First-principles data

When I41/amd Sn(110) on Fm-3m Rh(111) is calculated with r2SCAN+rVV10, the work of separation W_sep is 3.18 J/m^2, the minimum interfacial distance is 2.56 Å and the contact potential difference is -0.725 eV.
We ran r2SCAN+rVV10 on Ni₃Se₂(101̄1)/Cu(110), fit 2 and found that its work of separation W_sep is 1.87 J/m^2, its minimum interfacial distance is 2.32 Å and its contact potential difference is 0.0938 eV.
We ran r2SCAN+rVV10 on Re(0001)/Cr₂O₃(011̄2), fit 2 (remark: this method failed a lab check: work of separation) and found that its work of separation W_sep is 2.52 J/m^2.
When PtSn(101̄0)/CaZrO₃(100) is calculated with r2SCAN+rVV10 (remark: this method failed a lab check: work of separation), the work of separation W_sep is 1.06 J/m^2.
When BaS(100)/BaSi₂O₅(100) is calculated with r2SCAN+rVV10, the work of separation W_sep is 0.606 J/m^2, the minimum interfacial distance is 2.84 Å and the interface dipole Δ is 1.55 eV.
We ran r2SCAN+rVV10 on ScAlN₂(100) [wurtzite (11-20)]/BaZnF₄(110), fit 2 and found that its work of separation W_sep is 2.05 J/m^2, its minimum interfacial distance is 1.77 Å and its interface dipole Δ is 1.31 eV.
When Cu₃Al(100)/ZrS₃(001) is calculated with r2SCAN+rVV10 (remark: this method failed a lab check: work of separation), the work of separation W_sep is 0.79 J/m^2.
We ran r2SCAN+rVV10 on Ca₄As₂O(001)/ZrSiO₄(110) and found that its work of separation W_sep is 0.598 J/m^2, its minimum interfacial distance is 2.29 Å and its interface dipole Δ is -0.532 eV.
We ran r2SCAN+rVV10 on a Ru(0001)/YOF(0001) stack (remark: this method failed a lab check: a work of adhesion's change between two substrates) and found that its work of separation W_sep is 0.63 J/m^2, its adhesion energy W_ad (capped at twice the metal's surface energy) is 0.63 J/m^2 and its contact angle is 144 °.
When P4mm BaTiO3(100) on P63mc CdS(10-10) is calculated with r2SCAN+rVV10, the work of separation W_sep is 0.75 J/m^2, the minimum interfacial distance is 2.22 Å and the interface dipole Δ is -0.83 eV.
We ran r2SCAN+rVV10 on P-3m1 SnS2(0001) on P42/mnm GeO2(110) and found that its work of separation W_sep is 0.29 J/m^2, its minimum interfacial distance is 3.00 Å and its interface dipole Δ is -0.06 eV.
When Ni₂Si(001)/SrHBr(001) is calculated with r2SCAN+rVV10 (remark: this method failed a lab check: work of separation), the work of separation W_sep is 0.485 J/m^2.
We ran r2SCAN+rVV10 on Ni(001) on Ti-ended Ti2AlC(0001) (211 MAX structure) (remark: this method failed its lab check) and found that its work of separation W_sep is 5.33 J/m^2, its adhesion energy W_ad (capped at twice the metal's surface energy) is 5.33 J/m^2 and its contact angle is 34 °.
We ran r2SCAN+rVV10 on Ti₂C(100)/WC(101̄0) and found that its work of separation W_sep is 4.15 J/m^2, its minimum interfacial distance is 1.51 Å and its contact potential difference is -1.64 eV.
When tetragonal YSi₂(001)/FeCo(110) is calculated with r2SCAN+rVV10, the work of separation W_sep is 3.33 J/m^2, the minimum interfacial distance is 2.16 Å and the contact potential difference is -0.479 eV.
We ran r2SCAN+rVV10 on InGaSb₂(100) [zincblende (110)]/PbBr₂(100) and found that its work of separation W_sep is 0.49 J/m^2, its minimum interfacial distance is 2.50 Å and its interface dipole Δ is -0.51 eV.
We ran r2SCAN+rVV10 on Nb₂AlC(0001)/AlF₃(0001) (remark: this method failed a lab check: work of separation) and found that its work of separation W_sep is 1.92 J/m^2.
We ran r2SCAN+rVV10 on I4/mmm NbGa3(101) on R-3m Bi2Se3(0001) (remark: this method failed a lab check: work of separation) and found that its work of separation W_sep is 1.10 J/m^2.
We ran r2SCAN+rVV10 on YCo₅(0001)/NiMnSb(111) and found that its work of separation W_sep is 3.99 J/m^2, its minimum interfacial distance is 2.35 Å and its contact potential difference is 0.868 eV.
When P4/mmm Ba2Nb5O9(001) on Pnma IrSi(011) is calculated with r2SCAN+rVV10, the work of separation W_sep is 1.63 J/m^2, the minimum interfacial distance is 1.79 Å and the contact potential difference is -2.02 eV.
We ran r2SCAN+rVV10 on CoGe(001)/CaF₂(111) (remark: this method failed a lab check: work of separation) and found that its work of separation W_sep is 0.80 J/m^2.
We ran r2SCAN+rVV10 on I4/mmm Sr2ZnN2(001) on Pm-3m BaSnO3(100) and found that its work of separation W_sep is 1.33 J/m^2, its minimum interfacial distance is 2.21 Å and its interface dipole Δ is -2.36 eV.
When Fm-3m SrF2(111) on P-3m1 La2O2S(0001) is calculated with r2SCAN+rVV10, the work of separation W_sep is 1.34 J/m^2, the minimum interfacial distance is 2.46 Å and the interface dipole Δ is 0.209 eV.
We ran r2SCAN+rVV10 on Bi₂MoO₆(110)/MgH₂(100) and found that its work of separation W_sep is 0.71 J/m^2 and its minimum interfacial distance is 1.94 Å.
When hexagonal NbN(101̄0)/Na₂Te(110) is calculated with r2SCAN+rVV10 (remark: this method failed a lab check: work of separation), the work of separation W_sep is 0.461 J/m^2.
When Zn(0001)/HfN(100) is calculated with r2SCAN+rVV10, the work of separation W_sep is 1.62 J/m^2, the minimum interfacial distance is 2.52 Å and the contact potential difference is 2.17 eV.
When HgI₂(001)/Ge(100) is calculated with r2SCAN+rVV10, the work of separation W_sep is 0.931 J/m^2, the minimum interfacial distance is 2.51 Å and the interface dipole Δ is 0.264 eV.
We ran r2SCAN+rVV10 on hexagonal MoS₂(0001)/BaGeO₃(001) and found that its work of separation W_sep is 0.342 J/m^2, its minimum interfacial distance is 3.01 Å and its interface dipole Δ is 0.460 eV.
When V₂AlC(0001)/BiTi₈O₇(010) is calculated with r2SCAN+rVV10, the work of separation W_sep is 3.49 J/m^2, the minimum interfacial distance is 2.21 Å and the contact potential difference is 1.61 eV.
When In(001)/Ag₂ZnSiS₄(010) is calculated with r2SCAN+rVV10 (remark: this method failed a lab check: work of separation), the work of separation W_sep is 0.537 J/m^2.
When TiSi₂(021) (Cmcm)/MgO(100) is calculated with r2SCAN+rVV10 (remark: this method failed a lab check: work of separation), the work of separation W_sep is 0.698 J/m^2.
When Ir₄Si₅(001)/rhombohedral InSe(0001) is calculated with r2SCAN+rVV10 (remark: this method failed a lab check: work of separation), the work of separation W_sep is 0.60 J/m^2.